Simulation summary

platinum silicide–silicon(110) interface, with Ga segregated at the interface by r²SCAN with HSE06 band edges (remark: this method failed its lab check) -> electron barrier 0.70 eV, hole barrier 0.42 eV
HfGe–O-terminated diamond(111) interface by r²SCAN with HSE06 band edges (remark: this method failed its lab check) -> electron barrier 3.60 eV, hole barrier 1.70 eV
Nb3Se4–zinc oxide (10-10) interface by r²SCAN with HSE06 band edges (remark: this method failed its lab check) -> electron barrier 0.31 eV, hole barrier 2.19 eV
hafnium ditelluride (0001) [P-3m1]/silicon carbide (110) [F-43m] interface by r²SCAN+rVV10 with HSE06 band edges (remark: this method failed a lab check: a barrier's change between two metals on one substrate) -> electron barrier 0.63 eV, hole barrier 1.59 eV
Nb3Au(110) [Pm-3n]/InGaAs2(100) [P-4m2] [zincblende (110)] interface by r²SCAN+rVV10 with HSE06 band edges (remark: this method failed a lab check: a barrier's change between two metals on one substrate) -> electron barrier 0.12 eV, hole barrier 0.44 eV
cobalt(0001)/monoclinic tungsten trioxide-type tungsten trioxide (−101) interface by r²SCAN+rVV10 with HSE06 band edges -> electron barrier 0.02 eV
platinum dialuminide–zinc oxide (0001) interface by r²SCAN with HSE06 band edges (remark: this method failed its lab check) -> electron barrier -1.27 eV, hole barrier 3.77 eV
Pt3Sn(111)/A-type sesquioxide-type lanthanum oxide (0001) interface by r²SCAN+rVV10 with HSE06 band edges -> electron barrier 2.91 eV
copper(110) [Fm-3m]/magnesium molybdate (010) [C2/m] interface by r²SCAN+rVV10 with HSE06 band edges (remark: this method failed a lab check: a barrier's change between two metals on one substrate) -> electron barrier 0.950 eV, hole barrier 4.17 eV
Fd-3m YRh2(110) on Amm2 La4O4Se3(110) by r²SCAN+rVV10 with HSE06 band edges (remark: this method failed a lab check: a barrier's change between two metals on one substrate) -> electron barrier 1.14 eV, hole barrier 1.08 eV
strontium monosilicide–silicon(111) interface, with Ga segregated at the interface by r²SCAN with HSE06 band edges (remark: this method failed its lab check) -> electron barrier 0.74 eV, hole barrier 0.38 eV
vanadium phosphide–AlGaN2(000-1) interface by r²SCAN with HSE06 band edges (remark: this method failed its lab check) -> electron barrier 1.69 eV, hole barrier 2.50 eV
iridium(111)/Sr-terminated orthorhombic perovskite-type strontium stannate (010) interface by r²SCAN+rVV10 with HSE06 band edges -> electron barrier 1.17 eV
Pm-3m TmIn3(110) on P-3m1 Sm2O2S(01-11) by r²SCAN+rVV10 with HSE06 band edges (remark: this method failed a lab check: a barrier's change between two metals on one substrate; 4f levels left out) -> electron barrier 1.05 eV, hole barrier 2.88 eV
Pm-3n Mo3Si(110) on Pnma Ca3SiO(100) by r²SCAN+rVV10 with HSE06 band edges (remark: this method failed a lab check: a barrier's change between two metals on one substrate) -> electron barrier 0.675 eV, hole barrier -0.122 eV
TiIr–4H-SiC(0001) interface by r²SCAN with HSE06 band edges (remark: this method failed its lab check) -> electron barrier 1.17 eV, hole barrier 1.97 eV